{"formula": "Ca3Cu2O4Br2", "sg": "I4/mmm, No. 139", "xc": "r²SCAN", "Neel temperature [K]": 264, "mean field temperature [K]": 442, "Curie Weiss temperature [K]": -311, "magnon bandwidth [meV]": 552, "fastest magnon speed [km/s]": 170}
{"formula": "MgZnGa", "sg": "C2/m, No. 12", "xc": "r²SCAN", "permittivity at 633 nm (ε1)": -5.9, "permittivity at 633 nm (ε2)": 39}
{"formula": "Sc6Sn2N(111) surface", "sg": "Fm-3m, No. 225", "case": "d_slab = 20.5 Å", "xc": "DFT-LDA", "density of states within about 0.2 eV of the Fermi level [states/eV per atom]": 1.179}
{"formula": "Zn5TeSe4", "sg": "I-4m2, No. 119", "xc": "r²SCAN", "mean Bader charge (Zn) [e]": 0.79, "mean Bader charge (Te) [e]": -0.60, "mean Bader charge (Se) [e]": -0.83}
{"formula": "PbFCl-type barium hydride bromide", "case": "p-type conduction", "xc": "HSE06+SOC", "Seebeck coefficient at 900 K (doping 1e+18 per cm³) [μV/K]": 683, "Seebeck coefficient at 900 K (doping 1e+19 per cm³) [μV/K]": 485, "Seebeck coefficient at 900 K (doping 1e+20 per cm³) [μV/K]": 292, "Seebeck coefficient at 900 K (doping 1e+21 per cm³) [μV/K]": 132}
{"formula": "F-43m CuBr(110) on P-4m2 AlGaAs2(112) [zincblende (110)], fit 2", "xc": "r2SCAN+rVV10 with HSE06 band edges", "remark": "not checked against measurements", "valence offset (film less substrate) [eV]": -0.49, "conduction offset (film less substrate) [eV]": -0.05}
{"formula": "Hf2Fe5AlB2", "sg": "P4/mbm", "xc": "r²SCAN", "field gradient Vzz (Hf) [×10²¹ V/m²]": 8.08, "field gradient's asymmetry (Hf)": 0.86, "quadrupole coupling size (Hf) [MHz]": 659, "highest NQR line (Hf) [MHz]": 130, "field gradient Vzz (Al) [×10²¹ V/m²]": 0.47, "field gradient's asymmetry (Al)": 0.00}
{"formula": "Rb2AgNbS4", "sg": "Fddd, No. 70", "case": "silver vacancy defect, growth conditions most conducive to defect formation", "xc": "r2SCAN+rVV10 with HSE06 band edges", "formation energy with Fermi level at valence band top (charge +1) [eV]": 0.80, "formation energy with Fermi level at valence band top (charge 0) [eV]": 1.25, "formation energy with Fermi level at valence band top (charge -1) [eV]": 2.00}
{"formula": "vanadium pentafluoride(101) surface", "sg": "Pnma, No. 62", "case": "terminated by 3 F over V (out of VF), 2 F, 2 F, F (out of VF), VF2 and F, from the bulk band edges", "xc": "HSE", "surface ionization energy [eV]": 11.7}
{"formula": "MnIr3", "sg": "Pmmn, No. 59", "xc": "r²SCAN", "states at the Fermi level per eV per atom of its element (Mn 3d)": 0.73, "states at the Fermi level per eV per atom of its element (Ir 5d)": 1.02}
{"formula": "YScIn2O6", "sg": "R3", "xc": "r²SCAN", "electron Frohlich coupling": 1.45, "electron polaron binding [meV]": 109, "electron polaron mass [m_e]": 0.52, "mean longitudinal polar phonon [meV]": 74}
{"formula": "SrLaAgSeS2(010) surface", "sg": "Cmcm, No. 63", "case": "terminated by Sr over 2 S, from the bulk band edges", "xc": "HSE", "surface ionization energy [eV]": 4.1}
{"formula": "Na2PdP2O7", "sg": "C2/c, No. 15", "case": "CB electrons", "xc": "HSE06+SOC", "remark": "The electrons are so heavy that they may hop rather than move in bands, which the calculation assumes", "Seebeck coefficient at 300 K (doping 1e+18 per cm³) [μV/K]": -725, "Seebeck coefficient at 300 K (doping 1e+19 per cm³) [μV/K]": -527, "Seebeck coefficient at 300 K (doping 1e+20 per cm³) [μV/K]": -329, "Seebeck coefficient at 300 K (doping 1e+21 per cm³) [μV/K]": -131}
{"formula": "FrLiCdSe2", "sg": "I-4m2, No. 119", "xc": "r2SCAN+rVV10", "energy above hull [meV/atom]": 0.0, "density [g/cm³]": 5.80, "formation energy with spin-orbit coupling [eV/atom]": -1.227}
{"formula": "I-42d AgInTe2(001) on P212121 KAs(001)", "xc": "r2SCAN+rVV10", "work of separation [J/m²]": 0.67, "shortest distance across [Å]": 2.96, "interface dipole [eV]": 3.07}
{"formula": "Na2Y(CO3)F3", "sg": "Pbca", "xc": "HSE", "theoretical least direct gap [eV]": 7.37, "theoretical band gap with spin-orbit coupling [eV]": 7.37}